DFT results

BaPbF6 [C2/m] | r2SCAN+rVV10 | formation energy -3.00 eV per atom
TlNbTeO5 [Cc] | r2SCAN | electronic permittivity by r2SCAN 4.99
perovskite RbMnF3 | HSE06 | computed least direct gap 5.56 eV | density 4.25 g/cm³; vs expt.: density 4.298 g/cm³ (single crystal, 298 K, X-ray lattice constant)
B1 BaS, lanthanum at the barium position (LaBa), 25% La doping | r2SCAN+rVV10 (remark: doubtful) | net spin moment of the cell 0.248 μB | largest spin moment on one atom 0.075 μB
TaMo3 [Fm-3m] | LDA | volume 15.4 Å³ per atom
RbC4H [R-3m] | r2SCAN+rVV10 | magnetic moment 0.00 μB per atom
K3(CO3)F [R-3c] | PBE | magnetic moment 0.00 μB per atom
Sr2FeTcO6 [I4/m] | r2SCAN+U | formation energy -2.46 eV per atom
rock salt NaBr, under an applied pressure of 2 GPa | PBEsol+D3(BJ) | computed smallest direct gap 4.462 eV; vs expt.: NaBr (Fm-3m) at ambient pressure: band gap 7.7 eV (single crystal)
MgGeN2 [R3m], +2.4% (0001) biaxial strain, out-of-plane dimension fixed | PBEsol | mean distance to the nearest neighbour 1.899 Å | shortest distance from Ge to its first shell of neighbours 1.770 Å | longest distance from Ge to its first shell of neighbours 2.032 Å
In4SiGe3O14 [R-3m], -2% axial strain in the [1-100] direction | PBE (remark: doubtful) | hole mass (harmonic mean over directions) 2.470 m_e
SrY2Fe2O7 [P42/mnm] | r2SCAN+U | largest atomic moment 3.87 μB | magnetisation 0.00 T | lead of parallel spins over the best other order -264 meV per magnetic atom
hcp Mg [P63/mmc], +1.5% biaxial strain in the (0001) plane, other dimensions held | PBE+D3 (remark: without LO-TO splitting) | highest zone-center phonon 255 cm⁻¹; vs expt.: unstrained Mg (hcp, P63/mmc): highest zone-centre phonon 7.23 THz (290 K, Γ3+ mode, from force-constant fit to measured phonon data)
RbLuSiO4 [P21] | HSE06 | formation energy -2.97 eV per atom
AgHgAuS2 [C2/c] | r2SCAN+rVV10 | density 8.59 g/cm³ | cohesive energy 2.90 eV/atom
beta1-Cu3Al | r2SCAN | density of states within about 0.2 eV of the Fermi level 0.254 states/eV per atom | mean Fermi velocity 12.29 10⁵ m/s | Drude plasma energy (mean over directions) 9.311 eV | resistivity times mean free path, ρλ (mean over directions) 7.095 10⁻¹⁶ Ω m²
TiCu [P3m1] | r2SCAN | computed band gap 0.00 eV
LaAcAl4 [P6/mmm], interstitial hydrogen atom (H_i) | r2SCAN | binding energy of one added H atom 0.59 eV | volume that one added H atom takes up -2.7 Å³ | change of the cell's net moment with one H atom added 0.00 μB
hcp Re, (10-10) in-plane biaxial strain of -3% | PBEsol | lowest optical phonon at the zone centre (negative if imaginary) 121.1 cm⁻¹ | electron-phonon coupling constant λ 0.795 | electrons' mean free path at 300 K 4.263 nm; vs expt.: unstrained Re (P63/mmc): electron–phonon coupling constant 0.46 (by McMillan's formula)
wurtzite AlP [P63mc] | HSE06@PBE | computed band gap 2.67 eV; vs expt.: AlP (F-43m): band gap 2.5 eV (300 K)
In4Te4SeS [P1] | HSE06 | computed least direct gap 1.74 eV | computed band gap with spin-orbit coupling 1.59 eV
NaNCSe [R3m] | HSE06@PBE | computed band gap 4.11 eV
ordered K0.5Na1.5O [Pn-3m] | PBEsol | shear modulus (Hill average) 14.07 GPa | Young's modulus (Hill average) 37.96 GPa | highest zone-centre vibration of the computed cell 410.6 cm⁻¹ | energy of mixing from Na2O and K2O in the Fm-3m structure 71.17 meV/atom | Poisson's ratio (Hill average) 0.349 | longitudinal speed of sound in a polycrystal 5.041 km/s
TlCd(NO2)3 [Cm] | G0W0 from r2SCAN (with r2SCAN's spin-orbit coupling added) | computed least direct gap by G0W0 with spin-orbit coupling 5.19 eV | computed excess of the least direct gap over the band gap by G0W0 with spin-orbit coupling 0.00 eV
α-ThCl4 | r2SCAN+rVV10 | formation energy -2.59 eV per atom; vs expt.: formation enthalpy -2.4601 eV/atom (tetragonal, 298 K)
Ba2ZnAs2 [Ibam] | an independent-particle absorption spectrum (r2SCAN+rVV10, shifted to HSE06's gap) (remark: by direct transitions alone, 0.23 eV above the indirect gap) | photon energy at which absorption reaches 1 per μm 1.40 eV
MoSSe [P63mc], atomically thin sheet, N = 2 layers | PBE+D3(BJ) | cleavage energy 0.61 J/m²
CsCl-type TiRu | r2SCAN | phonon-limited resistivity at 300 K 5.3 μΩ cm
Ba4SnS5 [I4/mmm] | HSE06 | computed least direct gap 1.49 eV | density 4.38 g/cm³ | energy above competing phases 66 meV/atom
HgMgBi [P4/nmm] | r2SCAN (remark: doubtful) | density of states within about 0.2 eV of the Fermi level 0.363 states/eV per atom
La3Sb [Pm-3m] | r2SCAN | formation energy -0.72 eV per atom
Li2VO2N [Imm2] | r2SCAN+rVV10 | density 2.90 g/cm³ | energy above competing phases 32 meV/atom | cohesive energy 5.15 eV/atom